AgAl6Ba in P4/mmm | PET-OMAD-S (machine-learned potential) | unit-cell volume 169.2 Å³ | number of atoms in the cell 8
Ag2Cu2Fe5NaSe10 in I-4 | r2SCAN+U | cell volume V (Z = 4) 1895 Å³
CaPb3Se4 in Pm-3m | r2SCAN+rVV10 | unit cell volume (Z = 1) 226.7 Å³
FeLa2RhTe6 in P21/c | r2SCAN+rVV10 | unit-cell volume 1086 Å³ | number of atoms in the cell 40
Al3EuGa in I4mm | DFT (PBE) | cell volume 206.3 Å³ | number of formula units Z 2
CuSeTeY in P21/c | r2SCAN+rVV10 | conventional cell volume (16 atoms) 364.2 Å³
Hf2O8TiZr in Pmm2 | MACE-MPA-0 (machine-learned potential) | unit cell volume 133.9 Å³ | number of atoms in the cell 12
LaTeO in Cmce | DFT (PBEsol) | conventional cell volume (24 atoms) 549.4 Å³
In3Al3S2Te4 in Cm | MACE-MPA-0+D3(BJ) (machine-learned potential) | unit cell volume 738.2 Å³ | number of formula units Z 2
Cu3MoNi3Ru in Aem2 | SevenNet-0 (machine-learned potential) | unit cell volume 393.9 Å³ | number of atoms in the cell 32 | volume per atom 12.31 Å³
InMgPtZn in F-43m | DFT (PBEsol) | volume of the unit cell 270.6 Å³ | number of formula units Z 4
Nb3TaTi in Fmm2 | r2SCAN meta-GGA | volume of the unit cell 356.8 Å³ | number of atoms in the cell 20
FeCoPt2 in Fm-3m | MACE-MPA-0 (machine-learned potential) (remark: not the ground state) | cell volume 225.1 Å³ | number of formula units Z 4
Ga8SSe5Te2 in Pm | PBE+D3(BJ) | unit cell volume 410.5 Å³ | number of formula units Z 1
TiHf2S6 in P-31m | rev-vdW-DF2 | unit cell volume 188.4 Å³ | number of atoms in the cell 9
fluorite-type nickel disilicide | DFT (PBEsol) | unit-cell volume (12 atoms) 156.5 Å³